Sr2MgAs2 in Cmc21 was studied in PET-MAD-S 1.6 (machine-learned potential), where its mean lattice thermal conductivity at 300 K equals 2.137 W/(m K) and its mean lattice thermal conductivity at 300 K with a single isotope of each element equals 2.153 W/(m K).